DFT results

At the r2SCAN level, colquiriite lithium calcium aluminum fluoride (at 300 K) shows a 50% thermal conductivity accumulation frequency at 100 nm grain size of 81 1/cm and a 90% thermal conductivity accumulation frequency at 100 nm grain size of 198 1/cm.
At the r2SCAN level, Pd2In [No. 62] (at 300 K) shows a 50% thermal conductivity accumulation frequency at 100 nm grain size of 59 1/cm and a 90% thermal conductivity accumulation frequency at 100 nm grain size of 136 1/cm.
At the r2SCAN+rVV10 level, matlockite-type barium fluorobromide (at 300 K) shows a 50% thermal conductivity accumulation frequency at 100 nm grain size of 63 1/cm and a 90% thermal conductivity accumulation frequency at 100 nm grain size of 110 1/cm.
At the r2SCAN level, ZrNb3O6 [No. 148] (at 300 K) shows a 50% thermal conductivity accumulation frequency at 100 nm grain size of 77 1/cm and a 90% thermal conductivity accumulation frequency at 100 nm grain size of 200 1/cm.